Calculations on RhIrPt (space group I4mm) with DFT (r2SCAN) yield a D(E_F) of 1.33 per eV per atom.
With DFT (r2SCAN), we obtain for Hf2ZrFe4Si4 (space group Immm) a resistivity × MFP, worst axis of 33.6 ×10⁻¹⁶ Ω m².
Calculations on a substitutional samarium impurity at the lanthanum site in La2S3 (space group Pnma) (Wyckoff position 4c at (0.26, 0.25, 0.96), growth conditions giving the defect its lowest formation energy) with r2SCAN+rVV10 with HSE06 band edges yield an E_form (E_F at midgap) of 0.07 eV.
With TASK, we obtain for Cs2Ca9S9BrCl (space group P4/mmm) a calculated E_g of 3.57 eV.
With DFT (r2SCAN), we obtain for MgHf2N3 (space group C2/m) a ρ_calc of 10.42 g/cc, an E_compound − E_competing phases of 29 meV/atom, an atomization energy per atom of 6.55 eV atom⁻¹ and a total DOS at the Fermi energy of 0.21 per eV per atom.
With r2SCAN+U, we obtain for HfGeVO6 (space group P42nm) a nearest-neighbour Ge–O distance of 1.89 Å, a nearest-neighbour V–O distance of 1.92 Å and a nearest-neighbour Hf–O distance of 2.04 Å.
With DFT (r2SCAN), we obtain for Nd2Co3Ga9 (space group Cmcm) a number of electrons in occupied 4p states per Ga atom of 2.1 and a centre of gravity of the occupied Ga 4p states with respect to the Fermi energy of -3.50 eV.
Calculations on GaV4Te8 (space group F-43m) with hybrid DFT (HSE06) yield a calculated E_g (one spin channel) of 0.73 eV.
Calculations on α-Ta(110)/orthorhombic BaSi2O5(100), coincidence cell 2 with r2SCAN+rVV10 (remark: this method failed a lab check: work of separation) yield a work of separation of 0.459 J/m².
Calculations on AlN/Al0.875Ga0.125N on GaN(0001) with HSE06 + SOC (remark: this method failed a lab check: barrier for holes) yield a valence-band edge of AlN above that of Al0.875Ga0.125N of -0.00771 eV.
With DFT (r2SCAN), we obtain for Sc2WN4 (space group P-3m1) a ρ_calc of 5.91 g/cc and an atomization energy per atom of 6.40 eV atom⁻¹.
With r2SCAN+rVV10, we obtain for Cs2In2O3 (space group Pnc2) a ΔE_f of -1.54 eV atom⁻¹.
With PBEsol+DMFT at 600 K with a fixed double counting, paramagnetic, we obtain for Co4Ni (space group P21/m) a DMFT-calculated electronic gap of the paramagnet of 0.0 eV, a mass enhancement m*/m from DFT+DMFT of 2.16, a Sommerfeld parameter γ per f.u. in dynamical mean-field theory (DMFT) of 82.5 mJ/(mol K²), a maximum instantaneous local moment along a single axis (DMFT) of 1.62 Bohr magnetons and a largest long-lived local moment of the paramagnet along a single axis from dynamical mean-field theory of 0.82 Bohr magnetons.
Calculations on Au3Cu7 (100) (space group C2/m) (13.3 Å thin film) with DFT (r2SCAN) yield an average nearest-neighbor distance of 2.594 Å, a slab thickness between the outermost nuclei of 11.83 Å and a minimum distance between any two atoms of 2.573 Å.
Calculations on CuS2C2O6H6 (space group P-1) with mBEEF yield a magnetic moment of 0.06 Bohr magnetons per atom.
With HISS+SOC, we obtain for a film with its surfaces parallel to the (001) planes of WMoIrAg (roughly 10 angstroms thick, using the ordered phase's crystallographic axes) a calculated E_g of 0.00 eV.
Calculations on amorphous Sb27Ge21As14S38 with r2SCAN+rVV10 (remark: a learned potential made the glass) yield a site-averaged As Born charge of -0.63 e, a site-averaged Ge Born charge of 2.28 e, a site-averaged S Born charge of -2.14 e and a site-averaged Sb Born charge of 1.53 e.
Calculations on SrMg2Sn4 (space group C2/c) with DFT (r2SCAN) yield a number of electrons in occupied 5s states per Sn atom of 1.6, a centre of gravity of the occupied Sn 5s states with respect to the Fermi energy of -7.36 eV, a number of electrons in occupied 5p states per Sn atom of 3.2 and a centre of gravity of the occupied Sn 5p states with respect to the Fermi energy of -2.80 eV.
With r2SCAN+rVV10 with HSE06 band edges, we obtain for interstitial H in Ba4In2Te2Se5 (space group P4/mbm) (in the growth that favours it most) an E_form (E_F at midgap) of 1.36 eV.
With r2SCAN+U, we obtain for LaMnSbO6 (space group P312) a root-mean-square displacement of oxygen along the c axis at 298 K of 0.088 Å and an rms vibrational amplitude of oxygen in a direction perpendicular to c at 298 K of 0.083 Å.
With DFT (r2SCAN), we obtain for SrAgAl2 (space group R3m) a wavelength at the reflectance minimum of 570 nm and a reflectance R(λ_dip) of 40 %.
With DFT (r2SCAN), we obtain for MgAgInSn (space group Cm) a 4d-projected local density of states at the Fermi level per eV per silver atom of 0.047, a 5s-projected local density of states at the Fermi level per eV per indium atom of 0.098, a 5p-projected local density of states at the Fermi level per eV per indium atom of 0.43, a 5s-projected local density of states at the Fermi level per eV per tin atom of 0.071 and a 5p-projected local density of states at the Fermi level per eV per tin atom of 0.33.
Calculations on Rb2Zr3OF12 (space group R-3m) (600 K) with DFT (r2SCAN) yield a lattice thermal conductivity κ_L of an individual 100 nm crystallite along the a axis of 1.1 W/(m·K), a lattice thermal conductivity along the b axis within a single 100 nm grain of 1.1 W/(m·K) and a lattice thermal conductivity along the c axis within a single 100 nm grain of 0.60 W/(m·K).
With DFT (r2SCAN), we obtain for CrFe2Pt (space group P4/mmm) a spontaneous magnetization of 0.43 T and an electron spin polarisation at ε_F of -72 %.
Calculations on CaHgMo2O8 (space group I-4) with r2SCAN+rVV10 yield a ΔE_f of -2.20 eV atom⁻¹.
Calculations on a bilayer with CaI2 on top of MoTe2 with r2SCAN+rVV10 yield a binding energy E_b of 10.9 meV/Å^2, an interface spacing of 3.91 Å and an interfacial dipole of -0.0751 eV.
Calculations on NaZr2N3 (space group P-3m1) with DFT (r2SCAN) yield a cell volume per atom of 12.9 Å3/atom.
Calculations on Na3GdBr6 (space group P21/c) with r2SCAN+rVV10 yield a specific heat at constant volume at 298 K of 0.345 kJ/(kg K).
With DFT (r2SCAN), we obtain for Sc2CoNi2 (space group Immm) an average volume of scandium atoms by Bader partitioning of 11.4 Å3, an average volume of cobalt atoms by Bader partitioning of 17.6 Å3 and an average volume of nickel atoms by Bader partitioning of 17.9 Å3.
Calculations on CoRuO2(BO3) (space group C2221) with r2SCAN+U yield a calculated E_g of 0.25 eV.
Calculations on C14H30CoN2O16 (space group P-1) with r2SCAN+U+rVV10 yield a hull distance of 98 meV/atom and a ρ_calc of 1.77 g/cc.
With r2SCAN+rVV10, we obtain for Ta(110) in contact with rutile-type TiO2(100) an equilibrium interface separation d_eq of 1.36 Å.